Within PBE+D3(BJ), MoCrO3S3 [#6] is found to have a unit-cell volume (Z = 1) of 164.8 Å³.
Within r2SCAN+rVV10, IrWO5 [#14] is found to have a conventional cell volume (28 atoms) of 333.2 Å³.
Within r2SCAN, TaGaSb [#129] is found to have a unit cell volume (6 atoms) of 114.7 Å³.
Within r2SCAN+D3(BJ), C10H10O4S2 [#2] is found to have a volume of the conventional unit cell (Z = 1) of 252.8 Å³.
MoCoPt2 [#63] was studied in SevenNet-0 (machine-learned potential), where its volume of the unit cell equals 231.5 Å³, its number of atoms in the cell equals 16 and its volume per atom equals 14.47 Å³.
U2ZrSe6 [#12] was studied in r2SCAN+rVV10, where its unit cell volume (18 atoms) equals 524.2 Å³ and its volume per atom equals 29.12 Å³.
Within rigid-ion Morse (force field), Ba4SrZr5O15 [#65] is found to have a conventional cell volume of 734.9 Å³, a number of formula units Z of 2 and a volume per atom of 14.70 Å³.
Within r2SCAN, Tl5Si2 [Pmm2] is found to have a unit-cell volume (Z = 11) of 2094 Å³ and a volume per atom of 27.20 Å³.